First-principles data

Au2CuTa (space group #123) was studied in r²SCAN, where its energy above hull equals 47 meV/atom, its cohesive energy equals 4.73 eV/atom, its states at Fermi level equals 0.48 per eV per atom, its unenhanced Sommerfeld coefficient equals 4.56 mJ/(mol K²), its density equals 16.68 g/cm³ and its formation energy with spin-orbit coupling equals -0.079 eV/atom.

Within r²SCAN, Ag2Mg2Sc (space group #65) is found to have an energy above hull of 81 meV/atom, a cohesive energy of 2.77 eV/atom, a states at Fermi level of 0.47 per eV per atom, an unenhanced Sommerfeld coefficient of 5.55 mJ/(mol K²) and a density of 4.95 g/cm³.